Task: estimate the r2SCAN+rVV10 with HSE06 band edges result for Bi$_{4}$Ge$_{3}$O$_{12}$ (100) on top of PbTe (100).
Answer: VBO (Bi$_{4}$Ge$_{3}$O$_{12}$ relative to PbTe) -2.39 eV and CBO (Bi$_{4}$Ge$_{3}$O$_{12}$ relative to PbTe) 1.80 eV

Q: What does r2SCAN+rVV10 with HSE06 band edges give for BaZnOS (010) on top of BaMg$_{2}$As$_{2}$ (0001)?
A: The VBO (BaZnOS relative to BaMg$_{2}$As$_{2}$) is -2.22 eV and the CBO (BaZnOS relative to BaMg$_{2}$As$_{2}$) is -0.42 eV.